Computed values

Within GGA-PBEsol, monoclinic Pa1 Pt2 Th1 (space group No. 14) is found to have a formation energy per atom of -1.0 eV atom⁻¹.
Within r2SCAN+rVV10, CsRh2Sb2 (space group I4/mmm) is found to have a ρ_calc of 7.07 g cm⁻³, an energy of cohesion of 4.17 eV atom⁻¹ and a total density of states (TDOS) at EF of 0.294 per eV per atom.
cubic Li8 O3 Te1 (space group No. 221) was studied in GGA-PBE (remark: doubtful: the cell and its end members may not have kept one structure), where its ΔH_mix relative to Li2O (Fm-3m) and Li2Te (Fm-3m) equals 285.3 meV/atom.
CoAl3 (space group P4/mmm) was studied in LDA, where its min. optical phonon freq. at Γ (imag. as negative) equals 95.71 1/cm.
Within HSE06+D3, ZrS3 (space group P21/m) is found to have a magnetization M of 0.0 μB/atom.
Within r²SCAN, rhombohedral Na1 S1 Tl1 (space group No. 166) is found to have a mean atomic volume of 27 Å³ per atom.
tetragonal ordered Sc0.25Ga0.25Al0.5N (space group No. 82) was studied in PET-OMat-S (machine-learned potential), where its min. optical phonon freq. at Γ (imag. as negative) equals 218.9 1/cm, its mean κ_lat (T = 300 K) equals 40.77 W/mK, its lattice thermal conductivity perpendicular to the c axis at 300 K equals 43.30 W/mK, its κph ∥ c at 300 K equals 35.71 W/mK and its isotopically pure lattice thermal conductivity κ_pure at 300 K, averaged over x, y and z equals 41.68 W/mK.
orthorhombic C1 Sb1 Th3 (space group No. 63) was studied in r²SCAN, where its magnetization M equals 0.0 μB/atom.
Within TPSS, rhombohedral Cl2 I1 K1 (space group No. 166) is found to have a CBM effective mass of 1.12 m0.
Within a learned potential, on a structure that the potential relaxed and DFT didn't, Tm2Au (space group P-62m) is found to have a volume of the MLFF-optimized structure without DFT optimization of 24.73 Å³ per atom, an energy of formation ΔEf from a machine-learned interatomic potential at the geometry optimized with that potential rather than DFT of -0.564 eV atom⁻¹ and an energy relative to competing phases from a machine-learning potential, on a geometry optimized with the potential but not with DFT of 59 meV/atom.
Within r2SCAN+rVV10, tetragonal Be5 Mn1 P4 (space group No. 82) is found to have a ρ_calc of 2.71 g cm⁻³, an energy above the convex hull of competing phases of 49 meV/atom and an energy of cohesion of 4.03 eV atom⁻¹.
monoclinic B12 Na2 Nb3 (space group No. 12) was studied in GGA-PBE, where its theoretical bandgap energy equals 0.0 eV.